[DFT (r2SCAN)] LiPbP3O9 [P-1]: energy above hull = 1 meV/atom, cohesive energy = 5.15 eV/atom, density = 4.21 g/cm³, formation energy with spin-orbit coupling = -2.256 eV/atom
[hybrid DFT (HSE06)] iron indium gallium boride (Fe6InGaB) [P-6], spins ferromagnetic: density of states within about 0.2 eV of the Fermi level = 0.250 states/eV per atom, spin polarisation near the Fermi level = -20.65 %, largest spin moment on one atom = 3.016 μB